Simulation summary

r2SCAN+rVV10 predicts that CoTeCl (space group C2/m) has a theoretical layer band gap of 1.31 eV, a theoretical layer least direct gap of 1.35 eV and a theoretical layer band gap with spin-orbit coupling of 1.28 eV.

r2SCAN+rVV10 gives AgVP2S6 (space group P2/c) a theoretical layer band gap of 0.64 eV.

HSE06 hybrid DFT gives WO2F2 (space group Cc) a theoretical layer band gap of 3.80 eV.

HSE06 hybrid DFT predicts that AmBr2F (space group Cm) has a theoretical layer band gap of 2.86 eV.

HSE06 hybrid DFT predicts that LuSI (space group Pmmn) has a theoretical layer band gap of 3.61 eV.

HSE06 hybrid DFT predicts that Ca2TeI2 (space group R-3m) has a theoretical layer band gap of 3.46 eV.

HSE06 hybrid DFT gives niobium dioxide chloride (NbO2Cl) (space group Pnma) a theoretical layer band gap of 3.72 eV.

r2SCAN+rVV10 predicts that Pb6LaO7Cl (space group C2/m) has a theoretical layer band gap of 2.66 eV and a theoretical layer band gap with spin-orbit coupling of 2.56 eV.

HSE06 hybrid DFT gives C14H14MnN10 (space group P-1) a theoretical layer band gap of 1.90 eV.

r2SCAN+rVV10 gives GdBiO2Br2 (space group P4mm) a theoretical layer band gap of 3.11 eV and a theoretical layer least direct gap of 3.73 eV.